r2SCAN predicts that thorium nitride chloride (P4/nmm, tetragonal) has a formation energy of -2.4 eV per atom.